First-principles data

## orthorhombic BaHO3Sc (Pmc2_1, #26)
DFT (r2SCAN) results
cell volume: 153.0 Å³
number of formula units Z: 2

## rhombohedral AlGaO3 (R3, #146)
MACE-MPA-0 (machine-learned potential) results
unit cell volume (hexagonal axes, Z = 12): 560.3 Å³